Simulation summary

CTAS (Ca₃Al₃Si₂TaO₁₄)
functional: G0W0+BSE
binding energy of the lowest direct exciton: 1.631 eV
energy of the lowest bright exciton: 6.210 eV
refractive index at 589 nm with excitons: 1.765

rhombohedral CdLa₂SiO₆ in R-3, fixed MgLa₂SiO₆ cell
functional: HSE06+BSE
remark: doubtful
binding energy of the lowest direct exciton: 0.504 eV
refractive index at 589 nm with excitons: 2.163